DFT results

According to r²SCAN, BaGe(SO4)2 (R-3m) has an energy above hull of 104 meV/atom, a cohesive energy of 4.73 eV/atom and a density of 4.29 g/cm³. According to r2SCAN+rVV10, Na2LiPaSe4 (P2/m) has an energy above hull of 23 meV/atom, a cohesive energy of 4.19 eV/atom, a density of 5.15 g/cm³ and a formation energy with spin-orbit coupling of -1.506 eV/atom. At the r2SCAN+rVV10 level, C7H6BrN3O (P-1) shows an energy above hull of 230 meV/atom, a cohesive energy of 4.98 eV/atom and a density of 2.02 g/cm³. At the r2SCAN+rVV10 level, KNaHfBr6 (P-31c) shows an energy above hull of 28 meV/atom, a cohesive energy of 3.69 eV/atom, a density of 3.96 g/cm³ and a formation energy with spin-orbit coupling of -1.724 eV/atom.